CuBa2O3 [P4_2/mmc, #131] | an independent-particle absorption spectrum (r2SCAN+U) | photovoltaic efficiency limit for an absorber thickness of 100 nm: 13.6 %